{"formula": "Pt5GaAs", "sg": "P4/mmm", "xc": "r2SCAN", "shear modulus [GPa]": 66.3, "Young's modulus [GPa]": 180, "Poisson ratio": 0.36, "density [g/cm³]": 16.9, "hydrostatic bulk modulus [GPa]": 216, "universal anisotropy index": 0.63}
{"formula": "RuMo2Se4", "sg": "P-1", "xc": "HSE06 + SOC", "undoped Seebeck coefficient (best conducting, 600 K) [μV/K]": 126, "undoped Seebeck coefficient (best conducting, 900 K) [μV/K]": 118, "undoped Seebeck coefficient (second, 600 K) [μV/K]": 112, "undoped Seebeck coefficient (second, 900 K) [μV/K]": 111, "undoped Seebeck coefficient (third, 600 K) [μV/K]": 195, "undoped Seebeck coefficient (third, 900 K) [μV/K]": 134}
{"formula": "Hf2ZrN2", "sg": "R3m, No. 160", "xc": "PBEsol", "density of states within about 0.4 eV of the Fermi level [states/eV per atom]": 0.610}
{"formula": "L12 zirconium trialuminide", "sg": "Pm-3m, No. 221", "xc": "r2SCAN", "colour CIELAB (L*)": 73, "colour CIELAB (a*)": 2, "colour CIELAB (b*)": -3, "colour CIELAB (C*)": 4}
{"formula": "Mn2Al9", "sg": "C2/m", "xc": "r2SCAN", "largest atomic moment [μB]": 2.27, "magnetisation [T]": 0.00, "size of the spin polarisation at Fermi level [%]": 0.00, "lead of parallel spins over the best other order [meV per magnetic atom]": -99}
{"formula": "Ga4S4TeSe", "sg": "Imm2", "xc": "HSE06", "calculated band gap [eV]": 3.05}
{"formula": "Mg(H2PO2)2·6H2O", "sg": "P42/nmc", "xc": "r2SCAN + SOC", "valence spin splitting [meV]": 0.00, "valence spin splitting coefficient α [eV Å]": 0.00, "conduction spin splitting [meV]": 0.00, "conduction spin splitting coefficient α [eV Å]": 0.00}
{"formula": "ScRhAu2", "sg": "I4/mmm, No. 139", "xc": "WC", "remark": "doubtful: it includes the strain energy of another functional's geometry", "formation energy [eV/atom]": -0.67}
{"formula": "MgPtZn2", "sg": "Pnma", "xc": "r2SCAN", "volume [Å³/atom]": 16.8}
{"formula": "Zn10Ni3O16", "sg": "Pmn21, No. 31", "xc": "r2SCAN+U", "bulk modulus [GPa]": 157}
{"formula": "Rb2HfCl4Br2", "sg": "C2/m", "xc": "HSE06", "calculated band gap [eV]": 4.98}
{"formula": "PdSO4 (palladium sulfate)", "sg": "C2/c, No. 15", "case": "C incorporated on the O sublattice, Wyckoff site 8f, x = 0.17, y = 0.06, z = 0.79", "xc": "r2SCAN with HSE06 band edges", "remark": "further charges may be stable", "zero phonon line (electron capture at charge +1) [eV]": 2.23, "relaxation energy (electron capture at charge +1) [eV]": 0.54, "mean phonon energy (electron capture at charge +1) [meV]": 74, "lower bound on the Huang Rhys factor (electron capture at charge +1)": 7.2, "classical barrier to nonradiative capture (electron capture at charge +1) [eV]": 1.33, "emission peak if radiative (electron capture at charge +1) [eV]": 1.69}
{"formula": "BaSn2", "sg": "P63/mmc", "xc": "r2SCAN", "phonon-limited resistivity at 300 K along the best direction in r2SCAN [μΩ cm]": 52.31}
{"formula": "MgCd3Se4", "sg": "P-43m", "xc": "Boltzmann equation in r2SCAN+rVV10", "share of the lattice thermal conductivity that is tunnelling between modes at 300 K by the Boltzmann equation in r2SCAN [%]": 3.35, "ratio of the best direction's lattice thermal conductivity to the worst's at 300 K by the Boltzmann equation in r2SCAN": 1.00, "lattice thermal conductivity in its worst direction at 300 K by the Boltzmann equation in r2SCAN [W/(m K)]": 4.73, "mean width of the phonons, as a share of their frequency, at 300 K by the Boltzmann equation in r2SCAN [%]": 1.86, "mean lattice thermal conductivity at 300 K by the Boltzmann equation in r2SCAN [W/(m K)]": 4.73, "mean lattice thermal conductivity in r2SCAN with dispersion forces at 300 K in grains of 20 nm [W/(m K)]": 1.34}
{"formula": "MgB4", "sg": "Pnma", "case": "+2.4% biaxial strain in the (100) plane", "xc": "SCAN+rVV10", "mean electron effective mass [m_e]": 0.43}
{"formula": "CuGeAs2", "sg": "I-42d, No. 122", "xc": "r2SCAN", "mean interband ε2 from 800 to 2500 nm": 15}
{"formula": "CsKCaF4", "sg": "I4mm, No. 107", "xc": "r2SCAN", "nearest neighbours (Ca–F) [Å]": 2.20, "nearest neighbours (Cs–F) [Å]": 2.75, "nearest neighbours (K–F) [Å]": 2.80}
{"formula": "VO(AsO4) (vanadyl arsenate)", "sg": "P21/c, No. 14", "xc": "r2SCAN+rVV10", "rms displacement along one axis at 0 K (V) [Å]": 0.040, "rms displacement along one axis at 0 K (As) [Å]": 0.036, "rms displacement along one axis at 0 K (O) [Å]": 0.059}
{"formula": "BaBiO(AsO4)", "sg": "P-1, No. 2", "xc": "r2SCAN", "electron Frohlich coupling": 3.37, "electron polaron binding [meV]": 162, "electron polaron mass [m_e]": 1.9, "hole Frohlich coupling": 5.62, "mean longitudinal polar phonon [meV]": 46}
{"formula": "α-lithium orthoborate", "case": "Cl incorporated on the O sublattice, Wyckoff position 4e at (0.14, 0.17, 0.72)", "xc": "r2SCAN with HSE06 band edges", "transition level above valence band (+1/-1) [eV]": 4.73, "transition level below conduction band (+1/-1) [eV]": 2.54}
{"formula": "monoclinic ZrSe3(001) on a cubic BaF2(111) substrate", "xc": "r2SCAN+rVV10", "work of separation [J/m²]": 0.283, "shortest distance across [Å]": 3.26, "interface dipole [eV]": -0.171}
{"formula": "LaBiO3", "sg": "P-3m1", "xc": "PBEsol", "volume [Å³/atom]": 15.6}
{"formula": "Ca2V(PO4)(P2O7)", "sg": "P21/c", "xc": "r2SCAN+U", "shear modulus [GPa]": 47.5, "Young's modulus [GPa]": 120, "Poisson ratio": 0.27, "density [g/cm³]": 3.32, "hydrostatic bulk modulus [GPa]": 83.6, "universal anisotropy index": 0.46}
{"formula": "VRu8", "sg": "I4/mmm, No. 139", "xc": "PBEsol+DMFT", "largest lasting moment of a d shell in the paramagnet [μB]": 0.223, "largest instantaneous moment of a d shell [μB]": 1.838, "mass enhancement of the quasiparticles": 1.230}
{"formula": "Ag2ZnSiS4", "sg": "Pmn21, No. 31", "case": "Ag vacancy, growth conditions giving the lowest defect formation energy", "xc": "r2SCAN with HSE06 band edges", "remark": "further charges may be stable", "formation energy with Fermi level at valence band top (charge +1) [eV]": 0.93, "formation energy with Fermi level at valence band top (charge -1) [eV]": 1.13}
{"formula": "W(110) on top of Li3PO4(010) (lithiophosphate structure)", "xc": "r2SCAN+rVV10 with HSE06 band edges", "electron barrier [eV]": 3.85}
{"formula": "YRh2Si", "sg": "P63/mmc", "case": "(11-24) surface", "xc": "r2SCAN", "surface energy [J/m2]": 1.78}
{"formula": "Ca3Al2O6 (tricalcium aluminate)", "sg": "R-3m, No. 166", "xc": "HSE06", "net magnetic moment [μB/atom]": 0.00}
{"formula": "Fr2YbF4", "sg": "I4/mmm, No. 139", "xc": "r2SCAN", "net spin moment (with spin-orbit coupling) [μB per formula unit]": 0.05}
{"formula": "TiVFe", "sg": "Amm2, No. 38", "xc": "r2SCAN", "volume [Å³/atom]": 13.7}
{"formula": "ScMg2Ga", "sg": "P4/mmm, No. 123", "xc": "r2SCAN", "mean interband ε2 from 800 to 2500 nm": 24}
{"formula": "DyZnPO", "sg": "R-3m, No. 166", "xc": "r2SCAN", "electrons per atom (filled shells, Dy 5d)": 1.5, "band centre from the valence band top (filled shells, Dy 5d) [eV]": -4.69, "electrons per atom (filled shells, Zn 3d)": 10, "band centre from the valence band top (filled shells, Zn 3d) [eV]": -7.50, "electrons per atom (filled shells, P 3p)": 4.6, "band centre from the valence band top (filled shells, P 3p) [eV]": -3.05}